When V6AlFeN2 in Amm2, #38 is calculated with PBEsol+DMFT, the electronic specific-heat coefficient γ is 29.14 mJ/(mol K²).
When V2Se in P4/nmm (+0.8% uniaxial strain along [001]) is calculated with PBEsol+DMFT, the electronic specific-heat coefficient γ is 8.052 mJ/(mol K²).
We ran PBEsol+DMFT on TiP4 in Cmmm, #65 and found that its electronic specific-heat coefficient γ is 5.550 mJ/(mol K²).
When V2Sn3S2Se8 in P3m1 (on the lattice of Ta2Sn3S2Se8) is calculated with PBEsol+DMFT, the electronic specific-heat coefficient γ is 110.53 mJ/(mol K²).
We ran PBEsol+DMFT on CuCo5 in P-62m, #189 and found that its electronic specific-heat coefficient γ is 117.12 mJ/(mol K²).
When PdAu in Pm-3m, #221 (1/1 SL) is calculated with PBEsol+DMFT, the electronic specific-heat coefficient γ is 2.924 mJ/(mol K²).
We ran PBEsol+DMFT on CuS in P63mc, #186 (-1.2% (0001) biaxial strain) and found that its electronic specific-heat coefficient γ is 3.624 mJ/(mol K²).
We ran PBEsol+DMFT on Y2TiIrSi2 in P-4m2, #115 and found that its electronic specific-heat coefficient γ is 22.620 mJ/(mol K²).
When Sc3CoIrSn in I4/mmm is calculated with PBEsol+DMFT, the electronic specific-heat coefficient γ is 11.640 mJ/(mol K²).
When Nb4SSe6Te in Cm, #8 is calculated with PBEsol+DMFT, the electronic specific-heat coefficient γ is 28.21 mJ/(mol K²).
When HfNb2Se6 in C2/m, #12 is calculated with PBEsol+DMFT, the electronic specific-heat coefficient γ is 15.615 mJ/(mol K²).
When Ta2TiFe3Co3Si3 in Imm2, #44 is calculated with PBEsol+DMFT, the electronic specific-heat coefficient γ is 81.67 mJ/(mol K²).
When Ru2CuAl in Pmmm, #47 is calculated with PBEsol+DMFT, the electronic specific-heat coefficient γ is 16.656 mJ/(mol K²).
When Ti3Co2Ga3 (10-10) in P-62m, #189 (5.7-Å-thick slab) is calculated with PBEsol+DMFT, the electronic specific-heat coefficient γ is 19.512 mJ/(mol K²).
We ran PBEsol+DMFT on TiVSn2S8 in P2/m (-1% biaxial strain in the (001) plane) and found that its electronic specific-heat coefficient γ is 31.96 mJ/(mol K²).
We ran PBEsol+DMFT on IrCo (10-11) in R-3m, #166 (9.1-Å-thick slab) (remark: doubtful: the cells may differ in a second way, such as a distortion that only some of them made, so their differences needn't come from the stated change) and found that its electronic specific-heat coefficient γ is 26.10 mJ/(mol K²).
When Nb2VC3 in P-3m1, #164 is calculated with PBEsol+DMFT, the electronic specific-heat coefficient γ is 7.254 mJ/(mol K²).
When Rh2Ni3 in Immm, #71 is calculated with PBEsol+DMFT, the electronic specific-heat coefficient γ is 36.825 mJ/(mol K²).
We ran PBEsol+DMFT on CuPdAu7 in P312, #149 and found that its electronic specific-heat coefficient γ is 6.543 mJ/(mol K²).
We ran PBEsol+DMFT on YTiC in P4/nmm and found that its electronic specific-heat coefficient γ is 6.465 mJ/(mol K²).
We ran PBEsol+DMFT on AgCuAuBr4 in I-4, #82 and found that its electronic specific-heat coefficient γ is 20.181 mJ/(mol K²).
When PdPtNi2Ge2 in P4mm is calculated with PBEsol+DMFT, the electronic specific-heat coefficient γ is 2.634 mJ/(mol K²).
When RuFeP2 in P21/m (+1% biaxial strain in the (001) plane) is calculated with PBEsol+DMFT, the electronic specific-heat coefficient γ is 8.164 mJ/(mol K²).
We ran PBEsol+DMFT on Sc2Co3Al (10-10) in P63/mmc, #194 (4.3-Å-thick slab) and found that its electronic specific-heat coefficient γ is 48.822 mJ/(mol K²).